{"formula": "ZrHf₂Sr₃As₆", "sg": "No. 12", "xc": "r²SCAN", "energy above the ground-state hull [meV atom⁻¹]": 0.0, "crystal binding energy relative to isolated atoms [eV/atom]": 4.76, "electronic density of states at the Fermi level N(E_F) [per eV per atom]": 0.10, "unenhanced Sommerfeld coefficient γ [mJ/(mol K²)]": 3.0, "mass per unit volume [g/cm3]": 6.49, "formation energy per atom including spin-orbit coupling [eV/atom]": -1.345}
{"formula": "PdRh₄La₂Sb₃", "sg": "No. 115", "xc": "r²SCAN", "energy above the ground-state hull [meV atom⁻¹]": 19, "crystal binding energy relative to isolated atoms [eV/atom]": 5.00, "electronic density of states at the Fermi level N(E_F) [per eV per atom]": 0.55, "unenhanced Sommerfeld coefficient γ [mJ/(mol K²)]": 12.9, "mass per unit volume [g/cm3]": 9.20, "formation energy per atom including spin-orbit coupling [eV/atom]": -0.858}